DFT results

Calculations on Nb2Mo2S3Se5 (P3m1) with GFN1-xTB (tight binding) yield a volume of the conventional unit cell of 216.2 Å³ and a number of formula units Z of 1.